Calculated properties

[r²SCAN] BaSr3O4 [Cmmm]: Fröhlich polaron coupling constant for holes = 5.23, hole polaron stabilization energy = 307 meV, effective longitudinal optical phonon frequency = 54 meV
[r²SCAN] monoclinic GaAl2As3 [Cc, no. 9]: Fröhlich polaron coupling constant for holes = 0.256, hole polaron stabilization energy = 11 meV, polaron effective mass m_p* (holes) = 0.50 m_0, effective longitudinal optical phonon frequency = 43 meV
[r²SCAN] HfTiO4 [I41/a]: Fröhlich polaron coupling constant for holes = 3.09, hole polaron stabilization energy = 233 meV, effective longitudinal optical phonon frequency = 72 meV
[r²SCAN+rVV10 and r²SCAN] orthorhombic La3PSe6 [Cmc21, no. 36]: Fröhlich polaron coupling constant for holes = 1.85, hole polaron stabilization energy = 45 meV, polaron effective mass m_p* (holes) = 1.5 m_0, effective longitudinal optical phonon frequency = 24 meV
[r²SCAN] Y2Ti4O11 [C2/c]: Fröhlich polaron coupling constant for holes = 5.07, hole polaron stabilization energy = 420 meV, effective longitudinal optical phonon frequency = 77 meV
[r²SCAN] trigonal AlSiCN [P3m1, no. 156]: Fröhlich polaron coupling constant for holes = 0.904, hole polaron stabilization energy = 105 meV, polaron effective mass m_p* (holes) = 1.3 m_0, effective longitudinal optical phonon frequency = 115 meV
[r²SCAN] monoclinic Ca3HfZr2N6 [C2/m, no. 12]: Fröhlich polaron coupling constant for holes = 1.04, hole polaron stabilization energy = 74 meV, polaron effective mass m_p* (holes) = 0.63 m_0, effective longitudinal optical phonon frequency = 71 meV
[r²SCAN+rVV10 and r²SCAN] tetragonal Ba4Zr3S10 [I4/mmm, no. 139]: Fröhlich polaron coupling constant for holes = 2.40, hole polaron stabilization energy = 86 meV, polaron effective mass m_p* (holes) = 1.6 m_0
[r²SCAN+rVV10 and r²SCAN] monoclinic Ba2Sr3CaTe6 [C2/m, no. 12]: Fröhlich polaron coupling constant for holes = 1.78, hole polaron stabilization energy = 36 meV, polaron effective mass m_p* (holes) = 0.75 m_0, effective longitudinal optical phonon frequency = 20 meV
[r²SCAN+rVV10 and r²SCAN] trigonal W2MoTe4Se2 [P3m1, no. 156]: Fröhlich polaron coupling constant for holes = 0.069, hole polaron stabilization energy = 2.0 meV, effective longitudinal optical phonon frequency = 29 meV
[r²SCAN] tetragonal Na2UF8 [I4/mmm, no. 139]: Fröhlich polaron coupling constant for holes = 8.53, effective longitudinal optical phonon frequency = 48 meV
[r²SCAN] Sr5Mo2N7 [P-1]: Fröhlich polaron coupling constant for holes = 5.35, hole polaron stabilization energy = 246 meV, effective longitudinal optical phonon frequency = 42 meV
[r²SCAN] orthorhombic Sr3CaO4 [Cmmm, no. 65]: Fröhlich polaron coupling constant for holes = 4.51, hole polaron stabilization energy = 285 meV, polaron effective mass m_p* (holes) = 6.3 m_0, effective longitudinal optical phonon frequency = 59 meV
[r²SCAN] rhombohedral K2Zr(IO3)6 [R-3, no. 148]: Fröhlich polaron coupling constant for holes = 7.32, effective longitudinal optical phonon frequency = 43 meV
[r²SCAN+rVV10 and r²SCAN] hexagonal W3MoS8 [P-6m2, no. 187]: Fröhlich polaron coupling constant for holes = 0.005, hole polaron stabilization energy = 0.23 meV, polaron effective mass m_p* (holes) = 0.72 m_0
[r²SCAN] orthorhombic LuScO3 [Pnma, no. 62]: Fröhlich polaron coupling constant for holes = 4.55, hole polaron stabilization energy = 329 meV, effective longitudinal optical phonon frequency = 66 meV